tetragonal Nb-Ir-Al compound NbIrAl2 (P4/mmm, no. 123); r²SCAN; C13: 140.0 GPa; C33: 243.5 GPa; C44: 136.7 GPa; Poisson's ratio (Voigt–Reuss–Hill average): 0.270; polycrystalline P-wave velocity: 5.909 km/s; polycrystalline transverse sound velocity: 3.318 km/s
hexagonal potassium niobium sulfide KNbS2 (P-6m2, no. 187); r²SCAN; C13: 32.39 GPa; C33: 166.3 GPa; C44: 43.21 GPa; Poisson's ratio (Voigt–Reuss–Hill average): 0.238; polycrystalline P-wave velocity: 5.934 km/s; polycrystalline transverse sound velocity: 3.481 km/s
trigonal InGeAsS (P3m1, no. 156); rev-vdW-DF2; C13: 17.80 GPa; C33: 27.46 GPa; C44: 15.56 GPa; Poisson's ratio (Voigt–Reuss–Hill average): 0.234
tetragonal Rb2TeO4 (rubidium tellurate) (I4/mmm, no. 139); r²SCAN; C13: 26.50 GPa; C33: 85.83 GPa; C44: 16.43 GPa; Poisson's ratio (Voigt–Reuss–Hill average): 0.259; polycrystalline P-wave velocity: 4.674 km/s; polycrystalline transverse sound velocity: 2.666 km/s
rhombohedral TlBiS2 (thallium bismuth disulfide) (R3m, no. 160); GGA-PBEsol; C13: 29.00 GPa; C33: 68.79 GPa; C44: 17.84 GPa; Poisson's ratio (Voigt–Reuss–Hill average): 0.307; polycrystalline P-wave velocity: 3.014 km/s; polycrystalline transverse sound velocity: 1.591 km/s
tetragonal XeF4 (xenon(IV) fluoride) (I4/m, no. 87), at 4 gigapascals; r2SCAN+D3(BJ); C13: 24.08 GPa; C33: 61.46 GPa; C44: 14.44 GPa; Poisson's ratio (Voigt–Reuss–Hill average): 0.295
tetragonal Sc-Ti-Zn compound Sc2TiZn (P4/mmm, no. 123); GGA-PBEsol; C13: 66.91 GPa; C33: 112.5 GPa; C44: 65.59 GPa; Poisson's ratio (Voigt–Reuss–Hill average): 0.272; polycrystalline P-wave velocity: 5.558 km/s; polycrystalline transverse sound velocity: 3.110 km/s
rhombohedral Sr-Ni-Al compound SrNi2Al (R-3m, no. 166); HSE; C13: 27.03 GPa; C33: 99.45 GPa; C44: 16.55 GPa; Poisson's ratio (Voigt–Reuss–Hill average): 0.316; polycrystalline P-wave velocity: 4.604 km/s; polycrystalline transverse sound velocity: 2.390 km/s
BaAu2Ni (R-3m); GGA-PBEsol; C13: 31.28 GPa; C33: 100.1 GPa; C44: 15.02 GPa; orientationally averaged unscreened plasma frequency: 4.496 eV; Drude ħω_p (ab-plane component): 5.258 eV; c-axis Drude plasma frequency: 2.316 eV
tetragonal La-Sc-Zn compound La2ScZn (P4mm, no. 99); HSE (remark: doubtful: it relaxed to a cell whose proportions differ from the given one's by over 8%); C13: 25.68 GPa; C33: 52.68 GPa; C44: 27.78 GPa; Poisson's ratio (Voigt–Reuss–Hill average): 0.216; polycrystalline P-wave velocity: 3.572 km/s; polycrystalline transverse sound velocity: 2.149 km/s